We ran r²SCAN+rVV10 on SrMgTe$_{2}$ in Pnma, No. 62 and found that its n(Te 5s) per atom summed over filled states is 1.8, its occupied Te 5s band centre relative to the VBM is -10.10 eV, its n(Te 5p) per atom summed over filled states is 5.4 and its occupied Te 5p band centre relative to the VBM is -1.61 eV.
When ZnRh2Te4 in Fd-3m is calculated with r²SCAN+rVV10, the n(Zn 3d) per atom summed over filled states is 10, the occupied Zn 3d band centre relative to the VBM is -7.72 eV, the n(Rh 4d) per atom summed over filled states is 8.3, the occupied Rh 4d band centre relative to the VBM is -2.93 eV, the n(Te 5s) per atom summed over filled states is 1.8 and the occupied Te 5s band centre relative to the VBM is -11.85 eV.
We ran r²SCAN on La$_{2}$Ga$_{2}$Ge in Cmcm, No. 63 and found that its n(La 5d) per atom summed over filled states is 2.1, its La 5d-band center vs. E$_{F}$ (occupied states) is -1.76 eV, its n(La 4f) per atom summed over filled states is 0.1, its La 4f-band center vs. E$_{F}$ (occupied states) is -1.48 eV, its n(Ga 4s) per atom summed over filled states is 1.0 and its Ga 4s-band center vs. E$_{F}$ (occupied states) is -6.60 eV.
We ran r²SCAN+rVV10 on HgCd$_{3}$S$_{4}$ in P$\bar{4}$3m, No. 215 and found that its n(Hg 5d) per atom summed over filled states is 10, its occupied Hg 5d band centre relative to the VBM is -6.09 eV, its n(Cd 4d) per atom summed over filled states is 10, its occupied Cd 4d band centre relative to the VBM is -7.70 eV, its n(S 3p) per atom summed over filled states is 5.2 and its occupied S 3p band centre relative to the VBM is -2.18 eV.
We ran r²SCAN on MgRhAl2 in Cmcm and found that its n(Rh 4d) per atom summed over filled states is 8.7, its Rh 4d-band center vs. E$_{F}$ (occupied states) is -2.96 eV, its n(Al 3p) per atom summed over filled states is 2.4 and its Al 3p-band center vs. E$_{F}$ (occupied states) is -3.39 eV.
We ran r²SCAN on Sc$_{12}$Fe$_{6}$In in Im$\bar{3}$, No. 204 and found that its n(Sc 3d) per atom summed over filled states is 1.9, its Sc 3d-band center vs. E$_{F}$ (occupied states) is -1.39 eV, its n(Fe 3d) per atom summed over filled states is 6.9, its Fe 3d-band center vs. E$_{F}$ (occupied states) is -2.29 eV, its n(In 5s) per atom summed over filled states is 1.3 and its In 5s-band center vs. E$_{F}$ (occupied states) is -5.84 eV.
When Fe2Ni in P-3m1 is calculated with r²SCAN, the n(Fe 3d) per atom summed over filled states is 6.7, the Fe 3d-band center vs. E$_{F}$ (occupied states) is -2.90 eV, the n(Ni 3d) per atom summed over filled states is 8.8 and the Ni 3d-band center vs. E$_{F}$ (occupied states) is -2.37 eV.
When Pb$_{9}$O$_{4}$Br$_{10}$ in P4/n, No. 85 is calculated with r²SCAN+rVV10, the n(Br 4p) per atom summed over filled states is 5.4 and the occupied Br 4p band centre relative to the VBM is -1.51 eV.
We ran r²SCAN on Ba$_{6}$Os$_{2}$ON$_{6}$ in R$\bar{3}$, No. 148 and found that its n(N 2p) per atom summed over filled states is 4.3 and its N 2p-band center vs. E$_{F}$ (occupied states) is -3.95 eV.
We ran r²SCAN+U on MnF3 in Pm-3m and found that its n(Mn 3d) per atom summed over filled states is 4.7, its Mn 3d-band center vs. E$_{F}$ (occupied states) is -4.10 eV, its n(F 2p) per atom summed over filled states is 5.6 and its F 2p-band center vs. E$_{F}$ (occupied states) is -4.49 eV.
When C13H13NO3S in P21 is calculated with r²SCAN+rVV10, the n(N 2p) per atom summed over filled states is 3.8, the occupied N 2p band centre relative to the VBM is -4.45 eV, the n(S 3p) per atom summed over filled states is 1.5 and the occupied S 3p band centre relative to the VBM is -7.27 eV.
We ran r²SCAN on TlAgSe in Pnma and found that its n(Tl 6s) per atom summed over filled states is 1.8, its occupied Tl 6s band centre relative to the VBM is -4.99 eV, its n(Tl 6p) per atom summed over filled states is 1.2, its n(Ag 4d) per atom summed over filled states is 9.8, its occupied Ag 4d band centre relative to the VBM is -3.78 eV and its n(Se 4p) per atom summed over filled states is 4.7.
We ran r²SCAN on LiC$_{2}$HO$_{4}$·H$_{2}$O in P1, No. 1 and found that its n(H 1s) per atom summed over filled states is 0.4, its occupied H 1s band centre relative to the VBM is -7.10 eV, its n(C 2p) per atom summed over filled states is 1.9, its occupied C 2p band centre relative to the VBM is -6.34 eV, its n(O 2p) per atom summed over filled states is 4.8 and its occupied O 2p band centre relative to the VBM is -3.50 eV.
We ran r²SCAN on ZrMoFe$_{4}$ in F$\bar{4}$3m, No. 216 and found that its n(Zr 4d) per atom summed over filled states is 3.2, its Zr 4d-band center vs. E$_{F}$ (occupied states) is -2.14 eV, its n(Mo 4d) per atom summed over filled states is 5.4, its Mo 4d-band center vs. E$_{F}$ (occupied states) is -1.77 eV, its n(Fe 3d) per atom summed over filled states is 6.7 and its Fe 3d-band center vs. E$_{F}$ (occupied states) is -2.49 eV.
When Pu3Cl3F5 in P-62m is calculated with r²SCAN+U, the n(F 2p) per atom summed over filled states is 5.5 and the F 2p-band center vs. E$_{F}$ (occupied states) is -7.58 eV.
We ran r²SCAN on LaPdPt$_{2}$ in P4/mmm, No. 123 and found that its n(La 5d) per atom summed over filled states is 2.2, its La 5d-band center vs. E$_{F}$ (occupied states) is -3.26 eV, its n(La 4f) per atom summed over filled states is 0.3, its La 4f-band center vs. E$_{F}$ (occupied states) is -2.39 eV, its n(Pd 4d) per atom summed over filled states is 9.3 and its Pd 4d-band center vs. E$_{F}$ (occupied states) is -2.58 eV.